Calculations on SrAgSF [P4/nmm] with DFT (r2SCAN) yield a cell volume of 150.9 Å³ and a number of formula units Z of 2.

With DFT-PBEsol, we obtain for Sn3GeS4 [R3m] a cell volume (hexagonal axes) of 558.3 Å³ and a number of formula units Z of 3.

With MACE-MPA-0 (machine-learned potential), we obtain for LaNiSn2Ge [I4mm] a cell volume (Z = 2) of 226.1 Å³.

Calculations on Ga3In2S2 [R-3m] with r2SCAN+D3(BJ) yield a cell volume (hexagonal axes, Z = 3) of 421.8 Å³ and a volume per atom of 20.08 Å³.

Calculations on Cs3RhF6 [C2/m] with DFT (r2SCAN) yield a cell volume (Z = 2) of 426.2 Å³.

Calculations on KInAt4 [I41/a] with DFT (r2SCAN) yield a cell volume (24 atoms) of 1190 Å³ and a volume per atom of 49.59 Å³.

Calculations on Cd3HgZn2Te6 [Cm] with DFT (r2SCAN) yield a cell volume (24 atoms) of 789.8 Å³.

Calculations on LiSr2Mg3 [P63/mmc] with DFT-PBE yield a cell volume of 376.7 Å³ and a number of formula units Z of 2.

Calculations on CuBr2 [Pa-3] with PET-OMat-S (machine-learned potential) yield a cell volume of 266.1 Å³, a number of formula units Z of 4 and a volume per atom of 22.18 Å³.

Calculations on V3Mo3Ge2Si [P-62m] with SevenNet-0 (machine-learned potential) yield a cell volume (Z = 1) of 132.8 Å³.

Calculations on Mo2Mn [I4/mmm] with OFR2 (remark: not the ground state) yield a cell volume (Z = 2) of 84.97 Å³ and a volume per atom of 14.16 Å³.

With DFT-PBEsol, we obtain for Sc3Ni7B2 [P63/mmc] a cell volume (24 atoms) of 281.5 Å³.

Calculations on La4PdAg3 [Pmm2] with HISS+SOC yield a cell volume (Z = 1) of 229.7 Å³ and a volume per atom of 28.71 Å³.

Calculations on CsTmZnTe3 [Cmcm] with LAK yield a cell volume (24 atoms) of 902.6 Å³.

Calculations on Sr4Ag4AsPBi2 [P3m1] with DFT (r2SCAN) yield a cell volume (12 atoms) of 327.8 Å³ and a volume per atom of 27.32 Å³.

Calculations on SrSi [Immm] with DFT (r2SCAN) yield a cell volume (Z = 20) of 1120 Å³.

With r2SCAN+D4, we obtain for Si2Se [Cmcm] a cell volume (Z = 4) of 275.4 Å³.

With DFT (r2SCAN), we obtain for MgZn5S4Se2 [P3m1] a cell volume (Z = 1) of 252.8 Å³.

With DFT-PBEsol, we obtain for Y3InN [Pm-3m] a cell volume (Z = 1) of 107.9 Å³.

With DFT (r2SCAN), we obtain for Ta2FeIr2NiZn2 [P-4m2] (remark: doubtful: it relaxed to a cell whose proportions differ from the given one's by over 8%) a cell volume (Z = 1) of 111.9 Å³ and a volume per atom of 13.99 Å³.

Calculations on MnCo3B2 [Fmm2] with DFT-PBEsol yield a cell volume of 205.4 Å³ and a number of formula units Z of 4.

With DFT-PBEsol, we obtain for CrSe [P63/mmc] a cell volume of 68.24 Å³, a number of atoms in the cell of 4 and a volume per atom of 17.06 Å³.

Calculations on InAl3As4 [Cm] with DFT-PBEsol yield a cell volume of 384.8 Å³ and a number of atoms in the cell of 16.

Calculations on Rh3Cu5 [R-3m] with DFT (r2SCAN) yield a cell volume (hexagonal axes) of 301.2 Å³, a number of formula units Z of 3 and a volume per atom of 12.55 Å³.